First-principles data

[DFT-r2SCAN] HfCo2Au (P4/mmm): E above hull = 154 meV/atom, cohesive energy (E_coh) = 5.01 eV atom⁻¹, DOS at E_F = 0.28 per eV per atom, bare linear specific-heat coefficient γ_b = 2.68 mJ/(mol K²), mass density = 14.46 g/cm^3, formation enthalpy with spin-orbit coupling = -0.229 eV atom⁻¹